Computed values

| Crystal | Symmetry | Case | Theory | Remark | Result |
|---|---|---|---|---|---|
| KBa2PuO6 | P2_1/c, no. 14 | - | r2SCAN meta-GGA | - | hole mass (at 9° from [10−1]) 6.5 m_e; hole mass (at 26° from [101]) 8.2 m_e; hole mass (along b) 8.3 m_e |
| InGaZnO4 | P2/m, no. 10 | N–Li defect pair (N_O–Li_Zn), modeled as an ordered alloy | r2SCAN meta-GGA | - | metastable transition level above valence band (+3/+2) 0.43 eV; metastable transition level above valence band (+2/+1) 0.12 eV; metastable transition level above valence band (+1/0) 0.15 eV; metastable transition level above valence band (0/-1) 0.27 eV |
| C18H10Cl2 | P-1, no. 2 | - | r2SCAN+D3(BJ) | doubtful: the cell isn't fully relaxed | hole mass (harmonic mean over directions) 3.498 m_e |
| Mn5AgGe4 | P2_1/m, no. 11 | - | r2SCAN meta-GGA | - | density 6.84 g/cm³; energy above competing phases 141 meV/atom; cohesive energy 3.47 eV/atom; states at Fermi level 0.45 per eV per atom |
| SrZn3Sb3 | P6_3/m, no. 176 | - | r2SCAN+rVV10 | - | interband ε2 (3 eV) 15; interband ε2 (5 eV) 7.4 |
| delafossite PdRhO2 | - | - | r2SCAN meta-GGA | - | formation energy -0.7 eV/atom |
| Ba2BiAlS5 | Pnma, no. 62 | - | r2SCAN+rVV10 shifted to the HSE06 gap | - | refractive index at long wavelengths 2.37; electronic permittivity 5.63; refractive index at 589 nm 2.50; birefringence at long wavelengths 0.062; birefringence at 589 nm 0.083; Abbe number 14 |
| V4MgC2Sb | P-6m2, no. 187 | - | r2SCAN meta-GGA | - | resistivity from phonons at 300 K (in the basal plane) 68.68 μΩ cm; resistivity from phonons at 300 K (along c) 82.11 μΩ cm; electron-phonon coupling constant λ 0.615; electrons' mean free path at 300 K 2.492 nm |
| Zn3BeSe4 | I-42m | - | r2SCAN meta-GGA | signs depend on the cell's orientation | Pockels coefficient (r63) 1.70 pm/V; Pockels coefficient (r41) 1.69 pm/V |
| WCo6Ga | Fm-3m, no. 225 | - | r2SCAN meta-GGA | - | theoretical band gap 0.0 eV |
| Sc2NbCu | P4/mmm, no. 123 | - | r2SCAN meta-GGA | - | states at the Fermi level 0.77 per eV per atom |
| ZnSnAs2 | P-4m2, no. 115 | T/K = 600 | r2SCAN+rVV10 | - | lattice thermal conductivity within one 100 nm grain (a) 5.2 W/(m K); lattice thermal conductivity within one 100 nm grain (b) 5.2 W/(m K); lattice thermal conductivity within one 100 nm grain (c) 4.1 W/(m K) |